Calculated properties

Task: estimate the r2SCAN+rVV10 result for monoclinic Bi<sub>2</sub>HgO<sub>4</sub> (C2/m).
Answer: electron effective mass along [010] 0.51 m0, electron effective mass along a direction 2° from [10−1] 0.80 m0 and electron effective mass along a direction 3° from [101] 1.5 m0

Task: estimate the r2SCAN+rVV10 result for RbLiSnSe₂ (C2/m).
Answer: Li–Se nearest-neighbor distance 2.52 Å, Sn–Se nearest-neighbor distance 2.70 Å and Rb–Se nearest-neighbor distance 3.52 Å

Task: estimate the DFT (r2SCAN) result for hexagonal PdAg (P-6m2).
Answer: interband imaginary permittivity ε″ at 0.5 eV 20, interband imaginary permittivity ε″ at 0.75 eV 18, interband imaginary permittivity ε″ at 1 eV 21, interband imaginary permittivity ε″ at 1.25 eV 18, interband imaginary permittivity ε″ at 1.5 eV 17 and interband imaginary permittivity ε″ at 2 eV 14

Task: estimate the r2SCAN+SOC result for electrons in BaNb2O6 (C2221).
Answer: Seebeck coefficient α for a doping density of 1e+18/cm³ at 600 K -746 μV/K, Seebeck coefficient α for a doping density of 1e+19/cm³ at 600 K -548 μV/K, Seebeck coefficient α for a doping density of 1e+20/cm³ at 600 K -349 μV/K and Seebeck coefficient α for a doping density of 1e+21/cm³ at 600 K -149 μV/K

Task: estimate the hybrid DFT (HSE06) result for triclinic Tl<sub>2</sub>(IO<sub>3</sub>)<sub>3</sub> (P-1).
Answer: calculated energy band gap 2.96 eV

Task: estimate the r2SCAN+SOC result for tetragonal InCrTaO<sub>6</sub> (P4<sub>2</sub>nm).
Answer: spin magnetization μ₀M 0.23 T

Task: estimate the DFT (r2SCAN) result for triclinic Zr<sub>23</sub>S<sub>32</sub> (P1).
Answer: N(E<sub>F</sub>) 0.29 per eV per atom

Task: estimate the DFT (r2SCAN) result for Sc8IrCu2 (C2/m).
Answer: scandium 3d occupation number per atom 1.9, Sc 3d-band center vs. E<sub>F</sub> (occupied states) -1.49 eV, iridium 5d occupation number per atom 8.1, Ir 5d-band center vs. E<sub>F</sub> (occupied states) -3.16 eV, copper 3d occupation number per atom 9.6 and Cu 3d-band center vs. E<sub>F</sub> (occupied states) -3.54 eV

Q: What does DFT (r2SCAN) give for cubic Laves phase LuCo<sub>2</sub> (Fd-3m)?
A: The fractional change in magnetic moment per fractional change in volume is 1.33 and the incompressibility K is 128 GPa.

Q: What does hybrid DFT (HSE06) give for Mg3LaHf2 (P4/mmm) (remark: doubtful: it relaxed to a cell whose proportions differ from the given one's by over 8%)?
A: The E<sub>f</sub> is 0.15 eV/atom.

Q: What does WC give for the (11-20) surface of hexagonal Zr<sub>4</sub>InC<sub>2</sub>S (P-6m2) (slab thickness = 6.7 Å)?
A: The workfunction is 2.83 eV.

Q: What does DFT (r2SCAN) give for triclinic CeHf<sub>7</sub>O<sub>16</sub> (P1) (remark: signs depend on the cell's orientation)?
A: The e<sub>11</sub> is -0.14 C/m², the e<sub>12</sub> is -1.56 C/m², the e<sub>13</sub> is -0.92 C/m², the e<sub>14</sub> is 0.03 C/m², the e<sub>15</sub> is 0.28 C/m² and the e<sub>16</sub> is -0.07 C/m².